First-principles data

orthorhombic Pt5Mo (#65) was studied in HSEsol, where its volume equals 14.8 Å³ per atom.